We ran DFT-PBEsol on CuGa3K2Se6 [C2/c] and found that its volume of the conventional unit cell is 2489 Å³ and its number of atoms in the cell is 96.
When SeZr [P-62m] is calculated with DFT-PBEsol, the unit-cell volume is 132.1 Å³ and the number of formula units Z is 3.
We ran r2SCAN+rVV10 on AsSbSn3 [P3m1] and found that its volume of the conventional unit cell is 136.5 Å³, its number of formula units Z is 1 and its volume per atom is 27.31 Å³.
We ran PET-MAD-S 1.6 (machine-learned potential) on O4SnTi [I41md] and found that its unit cell volume (24 atoms) is 270.5 Å³ and its volume per atom is 11.27 Å³.
We ran HISS on Ni2Si2Ti [I4/mmm] and found that its cell volume is 124.5 Å³ and its number of formula units Z is 2.
When CaN16O24UZr22 [Pmm2] is calculated with r2SCANh, the volume of the conventional unit cell is 920.3 Å³ and the number of formula units Z is 1.
We ran PBE+D3 on rutile-type nickelous fluoride (remark: D3 may have made this false) and found that its cell volume is 67.80 Å³, its number of atoms in the cell is 6 and its volume per atom is 11.30 Å³.
We ran r2SCAN+rVV10 on EuSb2Zn2 [P-3m1] and found that its cell volume is 129.4 Å³ and its number of atoms in the cell is 5.
We ran DFT-HSE06 on CsRbHOCl [P1] and found that its unit cell volume is 143.3 Å³ and its number of atoms in the cell is 5.
We ran DFT-r2SCAN on rhombohedral perovskite rubidium germanium tribromide and found that its unit cell volume (hexagonal axes, Z = 3) is 542.1 Å³ and its volume per atom is 36.14 Å³.
We ran HSEsol on RuCo2PtRh2Al6 [Pmm2] and found that its volume of the unit cell is 148.8 Å³ and its number of atoms in the cell is 12.
We ran DFT-r2SCAN on Au3CoCu4Ru [Imm2] and found that its cell volume V (18 atoms) is 252.3 Å³ and its volume per atom is 14.01 Å³.
When Co8Al3C [P422] is calculated with BEEF-vdW, the unit cell volume (Z = 1) is 137.7 Å³.
We ran GFN1-xTB (tight binding) on Co4NiSi10 [Immm] and found that its cell volume V (30 atoms) is 415.2 Å³.
We ran DFT-PBEsol on Cr3Ta5 [P4/mmm] and found that its conventional cell volume (8 atoms) is 121.5 Å³.
We ran MACE-MPA-0 (machine-learned potential) on Hf3Sb4ScTi4 [I4mm] and found that its unit-cell volume (24 atoms) is 481.2 Å³.
We ran DFT-HSE06 on O6SY2 [I-42m] and found that its volume of the unit cell is 226.6 Å³ and its number of formula units Z is 2.
When C10H16N2O4 [P21/c] is calculated with r2SCAN+rVV10, the conventional cell volume is 553.6 Å³, the number of atoms in the cell is 64 and the volume per atom is 8.650 Å³.
When Li3Na2P2Rb [R-3m] is calculated with PET-OMAD-S (machine-learned potential), the conventional cell volume (hexagonal axes) is 546.0 Å³, the number of formula units Z is 3 and the volume per atom is 22.75 Å³.
We ran DFT-r2SCAN on Hf2Sb3Sc3 [Cmcm] and found that its unit-cell volume (Z = 4) is 778.6 Å³ and its volume per atom is 24.33 Å³.
When B3 zinc monoxide is calculated with rigid-ion Morse (force field), the volume of the unit cell (Z = 4) is 93.24 Å³ and the volume per atom is 11.66 Å³.
We ran MACE-MPA-0 (machine-learned potential) on COTi4 [P2/m] and found that its unit-cell volume (Z = 1) is 75.48 Å³ and its volume per atom is 12.58 Å³.
We ran DFT-r2SCAN on AlIn7P8 [P-42m] and found that its unit cell volume is 399.7 Å³, its number of formula units Z is 1 and its volume per atom is 24.98 Å³.
When manganese disilicide [Cmce] is calculated with DFT-r2SCAN, the cell volume (48 atoms) is 624.5 Å³ and the volume per atom is 13.01 Å³.